compound  symmetry  method  result
Al1 Ga1 K2 Se4  I-4  LAK  cell volume V 470.1 Å³; number of formula units Z 2
Br5 Cl5 Cs1 Rb1 Sn4  P1  PET-OMat-S (machine-learned potential)  unit cell volume 563.7 Å³; number of formula units Z 1
IrCo2Al3  Cmmm  DFT (r2SCAN)  cell volume V (Z = 2) 145.0 Å³
half-Heusler TiCoSb  F-43m  DFT (r2SCAN)  unit-cell volume (12 atoms) 200.8 Å³
ThTe2I2  C2/m  r2SCAN+rVV10  volume of the conventional unit cell (20 atoms) 801.8 Å³
Br4 Mg1 Pu1  P2/m  r2SCAN+rVV10  volume of the unit cell 178.3 Å³; number of formula units Z 1
Eu1 Li1 O2  R-3m  DFT (PBE)  conventional cell volume (hexagonal axes, Z = 3) 195.3 Å³
kagome FeGe  -  LAK  unit cell volume 95.52 Å³; number of atoms in the cell 6; volume per atom 15.92 Å³